With r²SCAN, we obtain for TiNiIrPt (Pmmm) a Ti 3d orbital occupancy per atom of 2.8, an occupied Ti 3d band center relative to the Fermi level of -3.02 eV, a Ni 3d orbital occupancy per atom of 8.8, an occupied Ni 3d band center relative to the Fermi level of -2.10 eV, an Ir 5d orbital occupancy per atom of 8.0 and an occupied Ir 5d band center relative to the Fermi level of -3.25 eV. Calculations on BaMgAs2 (I4/mmm) with r²SCAN+rVV10 yield a Ba 5p orbital occupancy per atom of 6.0, an occupied Ba 5p band center relative to the Fermi level of -13.14 eV, an As 4s orbital occupancy per atom of 1.8, an occupied As 4s band center relative to the Fermi level of -10.02 eV, an As 4p orbital occupancy per atom of 4.4 and an occupied As 4p band center relative to the Fermi level of -1.98 eV.